Computed values

zinc-blende indium phosphide (F4̄3m) (+1.2% shear strain between [110] and [001]) was studied in r2SCAN meta-GGA, where its lowest Γ-point phonon frequency excluding acoustic modes (imaginary reported as negative) equals 294.8 cm-1, its orientation-averaged phonon thermal conductivity at 300 K equals 72.32 W m-1 K-1 and its κl,avg (300 K, no isotope scattering) equals 73.08 W m-1 K-1. Experimentally, unstrained InP (F-43m) has a thermal conductivity of 67 W/(m K) (298 K).
tetragonal Cd₅STe₄ (I4̄) was studied in PET-OMat-S (machine-learned potential), where its lowest Γ-point phonon frequency excluding acoustic modes (imaginary reported as negative) equals 40.43 cm-1.